Computed values

Boltzmann equation in r2SCAN+rVV10 predicts that monoclinic ordered W0.875Mo0.125Te2 (No. 6) (remark: without scattering by electrons; metallic, and in good metals electrons carry most of the heat; the lattice part leaves out scattering by electrons, so may be too high) has a κph anisotropy ratio (max/min, 300 K, r2SCAN-BTE) of 16.56, a lattice contribution to the thermal conductivity along the least conducting axis at 300 K, calculated by solving the BTE with the r²SCAN functional of 0.86 W/mK and an orientation-averaged phonon thermal conductivity at 300 K from r²SCAN Boltzmann transport calculations of 8.82 W/mK.
Boltzmann equation in r2SCAN gives cubic Cr4SiSe8 (No. 216) (remark: without scattering by spins) a κph anisotropy ratio (max/min, 300 K, r2SCAN-BTE) of 1.00, a lattice contribution to the thermal conductivity along the least conducting axis at 300 K, calculated by solving the BTE with the r²SCAN functional of 7.69 W/mK and an orientationally averaged κ_lat at 300 K from r2SCAN of 7.69 W/mK.
Boltzmann equation in r2SCAN+rVV10 gives orthorhombic ordered CdSb0.5As0.5 (No. 29) a κph anisotropy ratio (max/min, 300 K, r2SCAN-BTE) of 1.25, a lattice contribution to the thermal conductivity along the least conducting axis at 300 K, calculated by solving the BTE with the r²SCAN functional of 1.00 W/mK, an average phonon linewidth-to-frequency ratio at 300 K from the Boltzmann transport equation with r2SCAN of 3.90 % and an orientation-averaged phonon thermal conductivity at 300 K from r²SCAN Boltzmann transport calculations of 1.09 W/mK.
Boltzmann equation in r2SCAN predicts that monoclinic CoV2Se4 (No. 12) (remark: without scattering by spins) has a κph anisotropy ratio (max/min, 300 K, r2SCAN-BTE) of 1.58, a lattice contribution to the thermal conductivity along the least conducting axis at 300 K, calculated by solving the BTE with the r²SCAN functional of 2.70 W/mK and an orientation-averaged phonon thermal conductivity at 300 K from r²SCAN Boltzmann transport calculations of 3.64 W/mK.
Boltzmann equation in r2SCAN+rVV10 gives cubic MgPdTe (No. 216) (remark: without scattering by electrons; metallic, and in good metals electrons carry most of the heat; the lattice part leaves out scattering by electrons, so may be too high) a κph anisotropy ratio (max/min, 300 K, r2SCAN-BTE) of 1.00, a lattice contribution to the thermal conductivity along the least conducting axis at 300 K, calculated by solving the BTE with the r²SCAN functional of 5.41 W/mK and a mean phonon thermal conductivity κph at 300 K calculated using r2SCAN with van der Waals corrections of 5.41 W/mK.